Simulation summary

At the DFT-r2SCAN level, Cs2Mg(TeO3)2 [R-3m] shows a volume per atom of 19.0 Å³/atom.
At the PET-OMAD-S (machine-learned potential) level, O3-NaCoO2 [R-3m] (under biaxial strain of +1% in the (0001) plane) shows a volume per atom of 9.4 Å³/atom.